Formula; Symmetry; Functional; Result
Nb2MoRu; P4/mmm; OFR2; conventional cell volume (Z = 1) 64.01 Å³
CoNi6Al; P4/mmm; DFT (PBE); volume of the conventional unit cell (Z = 1) 89.08 Å³